Computed values

Task: estimate the HSE06 with spin–orbit coupling result for holes in Lu2O2S (P-3m1).
Answer: maximum power factor divided by relaxation time at room temperature with a Seebeck coefficient magnitude of at least 100 μV/K 10 ×10¹⁰ W/(m K² s)

Q: What does r2SCAN with spin–orbit coupling give for holes in Ba2PCl (R-3m) (remark: The undoped crystal's own electrons and holes change the coefficient by 10 μV/K or more up to 10¹⁸ per cm³ at 900 K, and the second set's often at heavier doping and lower temperature too. Those values hang on the gap, and on giving electrons and holes the same relaxation time. r2SCAN usually makes a gap too narrow. HSE06 gives these bands a gap of 1.81 eV)?
A: The maximum PF/τ at room temperature is 16 ×10¹⁰ W/(m K² s), the maximum PF/τ at 600 K is 20 ×10¹⁰ W/(m K² s) and the maximum PF/τ at 900 K is 21 ×10¹⁰ W/(m K² s).

Task: estimate the HSE06 with spin–orbit coupling result for electrons in monazite-type CaSO4.
Answer: maximum power factor divided by relaxation time at room temperature with a Seebeck coefficient magnitude of at least 100 μV/K 2.9 ×10¹⁰ W/(m K² s) and maximum power factor divided by relaxation time at 600 K with a Seebeck coefficient magnitude of at least 100 μV/K 9.8 ×10¹⁰ W/(m K² s)

Q: What does r2SCAN with spin–orbit coupling give for holes in AuLi3S2 (Ibam)?
A: The maximum power factor divided by relaxation time at room temperature with a Seebeck coefficient magnitude of at least 100 μV/K is 9.6 ×10¹⁰ W/(m K² s).